First-principles data

formula & space group & case & theory & result & experimental value \\
\hline
rock-salt LaS & Fm-3m & - & r²SCAN & superconducting gap Δ 0.051 meV; superconducting London penetration depth 40 nm; superconducting coherence length 2100 nm; phonon-enhanced Sommerfeld coefficient 4.1 mJ/(K² mol of formula units); N_↑(EF) + N_↓(EF) 0.61 per eV per atom; ħω_p 5.8 eV & Sommerfeld coefficient = 3.28 mJ/(mol K²) \\
tetragonal Ti4WIn3 & P4/mmm, tetragonal & - & r²SCAN & formation energy relative to the convex hull 44 meV/atom; cohesive energy (E_coh) 4.43 eV per atom; electronic DOS g(EF) 0.62 per eV per atom; bare Sommerfeld coefficient 11.76 mJ/(mol K²); D_calc 8.15 g/cm3; DFT+SOC formation energy -0.194 eV per atom & - \\
orthorhombic CaLa2PtAl3Ge2 & Amm2, orthorhombic & - & r²SCAN & formation energy relative to the convex hull 55 meV/atom; cohesive energy (E_coh) 4.67 eV per atom; electronic DOS g(EF) 0.45 per eV per atom; bare Sommerfeld coefficient 9.63 mJ/(mol K²); D_calc 6.21 g/cm3; DFT+SOC formation energy -0.869 eV per atom & - \\
trigonal PtTi2Te6 & P-31m, trigonal & - & r²SCAN+rVV10 & formation energy relative to the convex hull 78 meV/atom; cohesive energy (E_coh) 4.06 eV per atom; electronic DOS g(EF) 0.41 per eV per atom; bare Sommerfeld coefficient 8.73 mJ/(mol K²); D_calc 6.92 g/cm3; DFT+SOC formation energy -0.607 eV per atom & - \\
orthorhombic Hf4MoIr3 & Fmmm, orthorhombic & - & PBEsol+DMFT & Sommerfeld parameter γ 7.512 mJ/(mol K²) & - \\
rhombohedral Rh2Ni3(0001) & R-3m, rhombohedral & 10.3 Å thin film & PBEsol+DMFT & Sommerfeld parameter γ 48.065 mJ/(mol K²) & - \\
rhombohedral Mg2ScNi9 & R-3m, rhombohedral & under biaxial strain of +2% in the (0001) plane & PBEsol+DMFT & Sommerfeld parameter γ 64.68 mJ/(mol K²) & - \\
monoclinic FePS & P2/m, monoclinic & - & r²SCAN & formation energy relative to the convex hull 86 meV/atom; cohesive energy (E_coh) 4.08 eV per atom; electronic DOS g(EF) 0.10 per eV per atom; bare Sommerfeld coefficient 0.69 mJ/(mol K²); D_calc 4.91 g/cm3 & FePS (arsenopyrite type, P21/c): density = 4.84 g/cm³ (298 K, X-ray density) \\